Simulation summary

compound; space group; functional; remark; result
AlHTe; C2; r2SCAN+rVV10; -; cell volume V (Z = 4) 251.6 Å³
ScIr2Co; C2/m; r²SCAN; -; "cell volume V 116.9 Å³; number of formula units Z 2"
Cu2MoTi3; P4/mmm; EAM (force field); doubtful: it relaxed to a cell whose proportions differ from the given one's by over 8%; "cell volume V (6 atoms) 92.49 Å³; volume per atom 15.41 Å³"
Tl4GeSb2Te; I-42m; optB88-vdW; -; cell volume V (Z = 2) 619.4 Å³
TlPbRbBr6; P312; PBEsol+D3; doubtful: it relaxed to a cell whose proportions differ from the given one's by over 8%; "cell volume V 322.8 Å³; number of formula units Z 1"
L12 FeNi3; -; TPSS; -; "cell volume V 43.00 Å³; number of formula units Z 1"
ScAl3C3; P63/mmc; r2SCAN+rVV10; -; cell volume V (Z = 2) 161.1 Å³
PtIr3Ba2; Cm; r²SCAN; -; "cell volume V 494.0 Å³; number of formula units Z 4; volume per atom 20.58 Å³"